DFT results

Y4Sb3As (space group Pm-3m) | r2SCAN+rVV10 | shear modulus μ 45 GPa | Young's modulus E 110 GPa
Ni-Rh-Pt compound Ni6RhPt5 (space group Immm) | DFT-r2SCAN | magnetization M 0.7 μB per atom
ordered NbS0.75Se1.25 (space group P3m1) | GFN1-xTB (tight binding) (remark: without LO-TO splitting) | highest phonon wavenumber at q = 0 (without LO–TO splitting) 326 cm-1
Zr6AuSb2 (zirconium gold antimonide) (space group P-62m) | DFT-r2SCAN | E_form -0.7 eV/atom
C4H5ON2I (space group P-1), holes in the valence band | HSE06+SOC | thermoelectric power (TEP) at 300 K with doping of 1e+18 per cubic centimetre 645 μV K⁻¹ | thermoelectric power (TEP) at 300 K with doping of 1e+19 per cubic centimetre 447 μV K⁻¹ | thermoelectric power (TEP) at 300 K with doping of 1e+20 per cubic centimetre 253 μV K⁻¹ | thermoelectric power (TEP) at 300 K with doping of 1e+21 per cubic centimetre 84 μV K⁻¹
K-Sn compound KSn (space group I4_1/acd) | DFT-r2SCAN | C11 24.0 GPa | C12 9.3 GPa | C13 9.0 GPa | C33 28.4 GPa | C44 9.9 GPa | C66 10.2 GPa
Ni2PdGa2 (space group P4/mbm) | DFT-r2SCAN | DOS at the Fermi level 0.47 per eV per atom
monolayer MoSeTe stacked on monolayer ZrS2 | r2SCAN+rVV10 (remark: unreliable, as it has next to no gap) | interlayer binding energy per unit area 16.2 meV/Å² | d_int 3.55 Å | interface dipole -0.464 eV
Nd12Re5C15 (space group P-62m) | DFT-r2SCAN | plasma frequency ω_p 1.20 eV | rms Fermi velocity ⟨v_F²⟩^(1/2) 2.08 ×10⁵ m/s | product of electrical resistivity ρ and carrier mean free path λ 78.7 ×10⁻¹⁶ Ω m² | lowest free-carrier plasma energy 0.99 eV | highest plasma frequency ω_p in any direction 1.53 eV | resistivity scaling figure of merit ρλ for the best axis 53.2 ×10⁻¹⁶ Ω m²
Pt-Cu compound Pt5Cu (space group Cmmm) | DFT-r2SCAN | real part of the dielectric function at 633 nm -22 | imaginary dielectric function ε_2(633 nm) 24
La-In compound La3In7 (space group Cmmm) | DFT-r2SCAN | PDOS(E_F) of lanthanum 5d orbitals per eV per atom of La 0.77 | PDOS(E_F) of lanthanum 4f orbitals per eV per atom of La 0.11 | PDOS(E_F) of indium 5s orbitals per eV per atom of In 0.065 | PDOS(E_F) of indium 5p orbitals per eV per atom of In 0.34
FeGa2Al6 (space group P-62m) | DFT-r2SCAN | E_form 0.0 eV/atom